First-principles data

Au1 Ga1 V1 (#11); r2SCAN meta-GGA; formation energy -0.23 eV per atom